DFT results

monoclinic C₁₂H₁₆CaK₂N₁₂O₁₆ (space group C2/m), Li_Ca; r2SCAN+rVV10 with HSE06 band edges (remark: further charges may be stable); N_unpaired (q = 0): 1; N_unpaired (q = -1): 0.00
ilmenite-type CuVO3 (space group R-3), V on Cu's site; r2SCAN with HSE06 band edges (remark: further charges may be stable); N_unpaired (q = +4): 0.00; N_unpaired (q = +2): 2; N_unpaired (q = +1): 3; N_unpaired (q = 0): 4
low clinoenstatite MgSiO₃, Al_Mg, 4e Wyckoff site, (x, y, z) = (0.25, 0.65, 0.47); r2SCAN with HSE06 band edges; N_unpaired (q = +1): 0.00; N_unpaired (q = 0): 1; N_unpaired (q = -1): 0.00
inverse spinel Zn₂SnO₄ (space group Imma), Oᵢ; r2SCAN with HSE06 band edges; N_unpaired (q = +1): 1; N_unpaired (q = 0): 0.00
orthorhombic CsCdP₃O₉ (space group Pnma), C_O, Wyckoff 4c, x = 0.29, y = 0.25, z = 0.32; r2SCAN with HSE06 band edges; N_unpaired (q = +2): 0.00; N_unpaired (q = 0): 0.00; N_unpaired (q = -1): 1; N_unpaired (q = -2): 0.00
Cd2(SO4)(OH)2 (space group C2/c), C on O's site, site 8f at 0.11 0.42 0.41; r2SCAN with HSE06 band edges; N_unpaired (q = +2): 0.00; N_unpaired (q = +1): 1; N_unpaired (q = 0): 0.00; N_unpaired (q = -1): 1; N_unpaired (q = -2): 0.00
tetragonal ZnBr₂ (space group I4₁/acd), Li_Zn; r2SCAN+rVV10 with HSE06 band edges (remark: further charges may be stable); N_unpaired (q = 0): 1; N_unpaired (q = -1): 0.00
orthorhombic ZnTa₂O₆, Taᵢ; r2SCAN with HSE06 band edges (remark: further charges may be stable); N_unpaired (q = +5): 0.00; N_unpaired (q = +3): 0.00; N_unpaired (q = +2): 1; N_unpaired (q = 0): 1; N_unpaired (q = -1): 0.00